DFT (r2SCAN) gives the (130) surface of ScIrAl (Cmcm) a work function of 3.95 eV.
DFT (r2SCAN) gives an In4Ag2Ca3(20-1) slab (C2/m) (Ca termination above Ag) a work function of 2.48 eV.